MnCo3 (P-6m2, no. 187) by GGA-PBEsol (remark: doubtful) => cell volume V 40.47 Å³, number of atoms in the cell 4
Cu2O (dicopper oxide) (Cmce, no. 64) by r2SCAN+U => cell volume V 908.6 Å³, number of atoms in the cell 72
SrNiGe (P63/mmc) by r²SCAN => cell volume V (Z = 2) 133.8 Å³, volume per atom 22.30 Å³
CoMg2In2 (P4/mmm, no. 123) by PET-OMat-S (machine-learned potential) => cell volume V (Z = 1) 118.4 Å³, volume per atom 23.69 Å³
BaSr2Au3In9 (Fmm2, no. 42) by GGA-PBEsol => cell volume V (60 atoms) 1569 Å³, volume per atom 26.15 Å³
La3CuGeSe7 (P63, no. 173) by PBE0 => cell volume V (24 atoms) 619.2 Å³
Sc3MgIn4 (I4/mmm, no. 139) by r²SCAN => cell volume V 353.8 Å³, number of atoms in the cell 16, volume per atom 22.11 Å³
Mo3Si (trimolybdenum silicide) (Fm-3m, no. 225) by PET-OMat-S (machine-learned potential) => cell volume V 238.0 Å³, number of formula units Z 4, volume per atom 14.88 Å³